DFT results

formula & symmetry & theory & result \\
\hline
mercury(II) selenide (HgSe) & Cmcm & optB86b-vdW & volume of the conventional unit cell 234.6 Å³; number of atoms in the cell 8 \\
In1 O6 Sc1 Y2 & R3 & MACE-MPA-0 (machine-learned potential) & conventional cell volume (hexagonal axes, Z = 3) 410.7 Å³; volume per atom 13.69 Å³ \\
Al2CS & I-42d & MS2 & unit cell volume (Z = 4) 243.4 Å³ \\
KTlLi4Nb2S8 & Pm & PBE0 & volume of the conventional unit cell 468.4 Å³; number of formula units Z 1 \\
Ba11BiCu6W6O36 & P1 & r²SCAN+U & volume of the unit cell (Z = 1) 816.6 Å³ \\
At2 Mg1 & P42/nmc & DFT (LDA) & volume of the conventional unit cell 246.8 Å³; number of formula units Z 2 \\
In2 O1 Te1 & R-3m & SevenNet-0 (machine-learned potential) & conventional cell volume (hexagonal axes, 12 atoms) 257.6 Å³ \\
O45 Sr17 Ti14 & Amm2 & r²SCAN+U & cell volume V (152 atoms) 1970 Å³ \\